- 2H-tungsten(IV) telluride [P6_3/mmc]: rev-vdW-DF2 total magnetic moment 0.00 μB per formula unit
- Ag1 Cu2 Ni3 O6 [C2/m]: EV93 (remark: another spin order may be lower) total magnetic moment 3.0 μB per formula unit
- Co3 Ga2 Ni3 [Pmmm]: optB88-vdW (remark: another spin order may be lower) total magnetic moment 4.58 μB per formula unit
- LaMnSiN3 [Cm]: DFT (r2SCAN) total magnetic moment 0.00 μB per formula unit
- Fe5 Mn2 Ni1 [Imm2]: DFT (PBEsol) (remark: another spin order may be lower) total magnetic moment 2.92 μB per formula unit
- Br6 Cs1 Np1 V1 [P312]: r2SCAN+U+rVV10 total magnetic moment 0.00 μB per formula unit
- Na4 Np1 Te8 Y3 [R-3m]: r2SCAN+rVV10 total magnetic moment 0.00 μB per formula unit
- Co5 Pd1 Pt2 [R3m]: DFT (r2SCAN) (remark: another spin order may be lower) total magnetic moment 10.29 μB per formula unit
- Al1 P2 S1 W1 [P-3m1]: rev-vdW-DF2 total magnetic moment 0.00 μB per formula unit
- Fe1 Rh1 Zr2 [P4/mmm]: DFT (r2SCAN) total magnetic moment 0.00 μB per formula unit
- Al1 Cd1 Na1 S3 [Cc]: r2SCAN+rVV10 total magnetic moment 0.00 μB per formula unit
- U3Rh2PtZn3 [P-62m]: DFT (r2SCAN) (remark: the magnetic order is undecided) total magnetic moment 0.00 μB per formula unit
- Au3 O6 Y1 [Pmmn]: r2SCAN+rVV10 total magnetic moment 0.00 μB per formula unit
- As1 Bi1 Se3 [Pnma]: HSE06+D3 total magnetic moment 0.00 μB per formula unit
- FeMoB2 [Amm2]: optB88-vdW total magnetic moment 1.83 μB per formula unit
- Ag1 In8 La2 [P4/mmm]: DFT (r2SCAN) total magnetic moment 0.00 μB per formula unit
- Al3 N5 Sr3 [P-1]: hybrid DFT (HSE06) total magnetic moment 0.00 μB per formula unit
- Na1 Nb1 S2 [R3m]: r2SCAN+rVV10 total magnetic moment 0.00 μB per formula unit
- Ca4Al6CrO16 [I-4]: DFT (r2SCAN) total magnetic moment 0.00 μB per formula unit
- Cu2 Ga2 Se1 Te3 [C2]: HSEsol total magnetic moment 0.00 μB per formula unit
- rock-salt europium monoselenide [Fm-3m]: AM05 total magnetic moment 7.0 μB per formula unit
- Cu3 S2 [P-4m2]: DFT (r2SCAN) total magnetic moment 0.00 μB per formula unit
- As1 Fe2 N1 Sr1 [Cmcm]: DFT (r2SCAN) total magnetic moment 0.00 μB per formula unit
- B8 Cr1 V1 [P2/m]: r2SCAN+rVV10 total magnetic moment 0.00 μB per formula unit
- Cu2 Ga1 La2 [Immm]: DFT (r2SCAN) (remark: the magnetic order is undecided) total magnetic moment 0.00 μB per formula unit
- Hf2 K2 O7 Sn1 [Pnma]: DFT (r2SCAN) total magnetic moment 0.00 μB per formula unit
- MnZnTe2 [R3m]: LAK (remark: not the ground state) total magnetic moment 5.0 μB per formula unit
- Fe1 Ir1 Ni6 [P4/mmm]: PBEsol+SOC (remark: another spin order may be lower) total magnetic moment 6.66 μB per formula unit
- Sr4Nb5O15 [C2/m]: DFT (r2SCAN) total magnetic moment 0.00 μB per formula unit
- Ba2 Cu1 O5 Tc1 [Pmmm]: DFT (r2SCAN) total magnetic moment 0.00 μB per formula unit
- Bi1 Ge1 Te3 Tl1 [P-3m1]: r2SCAN+rVV10 total magnetic moment 0.00 μB per formula unit
- As1 Cs1 S2 [P2_1/c]: DFT (r2SCAN) total magnetic moment 0.00 μB per formula unit